{"formula": "Ga5Ca4As", "sg": "Cm, monoclinic", "xc": "DFT (r2SCAN)", "unit cell volume [Å³]": 451.4, "number of formula units Z": 2}